First-principles data

At the DFT (r2SCAN) level, AgAu4Zn3 (P4/mmm) shows a heat of formation of -0.18 eV/atom. According to DFT (r2SCAN), Sc₂Au₄ZnIn (#166) has an atomic volume of 18.3 Å^3/atom. According to r2SCAN + spin-orbit coupling, CB electrons in CaPd₂F₆ (#15) (remark: The undoped crystal's own electrons and holes change the coefficient by 10 μV/K or more up to 10¹⁸ per cm³ at 600 K and up to 10¹⁹ at 900 K, and the second set's often at heavier doping and lower temperature too. Those values, of which some even have their sign reversed, hang on the gap, and on giving electrons and holes the same relaxation time. r2SCAN usually makes a gap too narrow. HSE06 gives these bands a gap of 2.71 eV) has a thermopower S with 1e+18 carriers/cm³ at 300 K of -707 μV/K, a thermopower S with 1e+19 carriers/cm³ at 300 K of -509 μV/K, a thermopower S with 1e+20 carriers/cm³ at 300 K of -312 μV/K and a thermopower S with 1e+21 carriers/cm³ at 300 K of -128 μV/K. At the DFT (r2SCAN) level, Ti₃Ni₂IrAl₃ (#189) shows a ħω_p (intraband, unscreened) of 2.23 eV, a lowest principal unscreened plasma frequency of 1.30 eV, a lowest-energy plasmon of 17.60 eV, a fraction of incident sunlight absorbed by an opaque specimen of 45 %, a visible light transmittance of a 10 nm film of 18 % and a hyperbolic window width of 0.00 eV.